With DFT (PBE), we obtain for monoclinic ordered Sn0.5Si0.5O2 (space group C2, No. 5) a unit cell volume (24 atoms) of 451.5 Å³ and a volume per atom of 18.81 Å³.
With MS-PBEl, we obtain for tetragonal Na2CdTiO4 (space group I-4, No. 82) a unit cell volume of 248.8 Å³ and a number of atoms in the cell of 16.
With r2SCAN meta-GGA, we obtain for PrOs4P12 (space group Im-3) a unit cell volume of 532.4 Å³ and a number of atoms in the cell of 34.
With MACE-MPA-0 (machine-learned potential), we obtain for trigonal MgZn5O6 (space group P31m, No. 157) a unit cell volume of 148.3 Å³ and a number of atoms in the cell of 12.
Calculations on orthorhombic Sn5GeSi4 (space group Imm2, No. 44) with DFT (PBE) yield a unit cell volume of 572.9 Å³, a number of formula units Z of 2 and a volume per atom of 28.65 Å³.
Calculations on Co2Cu3Al2 (space group C2/m) with r2SCAN meta-GGA yield a unit cell volume of 162.6 Å³ and a number of atoms in the cell of 14.
With r2SCAN meta-GGA, we obtain for cubic argentic oxide (AgO) (space group Pm-3n, No. 223) a unit cell volume of 208.0 Å³, a number of formula units Z of 8 and a volume per atom of 13.00 Å³.
With r2SCAN meta-GGA, we obtain for monoclinic Ho5S7 (space group C2/m, No. 12) a unit cell volume of 537.8 Å³, a number of formula units Z of 2 and a volume per atom of 22.41 Å³.
With PET-OMat-S (machine-learned potential), we obtain for CaScS2 (space group R-3m) a unit cell volume (hexagonal axes, Z = 3) of 241.4 Å³.
With r2SCAN meta-GGA, we obtain for HfTiSi2O8 (space group Imm2) a unit cell volume of 230.7 Å³ and a number of formula units Z of 2.
Calculations on orthorhombic SnTiO2Se (space group Pmm2, No. 25) with SevenNet-0 (machine-learned potential) (remark: doubtful: it relaxed to a cell whose proportions differ from the given one's by over 8%) yield a unit cell volume (5 atoms) of 89.90 Å³.
With DFT (PBEsol), we obtain for tetragonal Mg4AgIn5 (space group P4/mmm, No. 123) a unit cell volume (10 atoms) of 218.6 Å³.
With SG4, we obtain for rhombohedral ordered GaAs0.2Sb0.8 (space group R3m, No. 160) a unit cell volume (hexagonal axes, 30 atoms) of 816.6 Å³ and a volume per atom of 27.22 Å³.
With r2SCAN meta-GGA, we obtain for tetragonal Sc2TiNbGe2 (space group P-4m2, No. 115) a unit cell volume (Z = 1) of 112.3 Å³ and a volume per atom of 18.72 Å³.
With HSE06 hybrid DFT, we obtain for orthorhombic strontium dibromide (SrBr2) (space group Pnma, No. 62) a unit cell volume of 428.4 Å³ and a number of atoms in the cell of 12.
With DFT (PBEsol), we obtain for monoclinic CaFeO2Br (space group C2/m, No. 12) a unit cell volume (Z = 4) of 331.9 Å³.
Calculations on CaRhNiSi2 (space group I-4m2) with r2SCAN meta-GGA yield a unit cell volume of 158.4 Å³ and a number of formula units Z of 2.
With HSE06 hybrid DFT, we obtain for tetragonal CoNi2Cu2Al5 (space group P4mm, No. 99) a unit cell volume (Z = 1) of 123.2 Å³.
With r2SCAN meta-GGA, we obtain for rhombohedral Ba3Ni7B2 (space group R-3m, No. 166) a unit cell volume (hexagonal axes) of 562.3 Å³, a number of atoms in the cell of 36 and a volume per atom of 15.62 Å³.
Calculations on scacchite (manganous chloride) with r2SCAN+rVV10 yield a unit cell volume (hexagonal axes, 9 atoms) of 202.4 Å³.
Calculations on orthorhombic Mg5NiPdO8 (space group Immm, No. 71) with HSE06 hybrid DFT yield a unit cell volume of 291.3 Å³ and a number of atoms in the cell of 30.
With PBE+U, we obtain for tetragonal V2BiO6 (space group P4_2/mnm, No. 136) a unit cell volume of 215.8 Å³ and a number of formula units Z of 2.
Calculations on monoclinic As2Te11Cl4 (space group C2, No. 5) with r2SCAN+D4 yield a unit cell volume (34 atoms) of 1162 Å³.
Calculations on tetragonal Tl2PbBr2F2 (space group I4/mmm, No. 139) with r2SCAN+rVV10 yield a unit cell volume (Z = 2) of 378.3 Å³ and a volume per atom of 27.02 Å³.
With rigid-ion Morse (force field), we obtain for Ba4ZrSn3O12 (space group Im-3m) a unit cell volume of 569.0 Å³ and a number of atoms in the cell of 40.
Calculations on cubic Ni2CuSn (space group F-43m, No. 216) with DFT (PBEsol) yield a unit cell volume (Z = 4) of 206.2 Å³.
Calculations on triclinic Li2CaMgBr5Cl (space group P1, No. 1) with PET-MAD-S 1.6+D3(BJ) (machine-learned potential) yield a unit cell volume (Z = 1) of 246.4 Å³.
Calculations on Cd3As2 (space group I41/acd) with OFR2 yield a unit cell volume (Z = 32) of 4040 Å³.
Calculations on orthorhombic Cd2MgZnS2Se2 (space group Fmm2, No. 42) with DFT (PBE) yield a unit cell volume (32 atoms) of 816.7 Å³.
Calculations on KAgReCl6 (space group P312) with r2SCAN meta-GGA yield a unit cell volume of 260.1 Å³ and a number of atoms in the cell of 9.
Calculations on tetragonal Cu2CdGeTe4 (space group I-4, No. 82) with vdW-DF2 yield a unit cell volume (16 atoms) of 525.1 Å³.
Calculations on rhombohedral AsRhF6 (space group R-3, No. 148) with r2SCAN meta-GGA yield a unit cell volume (hexagonal axes) of 312.2 Å³, a number of atoms in the cell of 24 and a volume per atom of 13.01 Å³.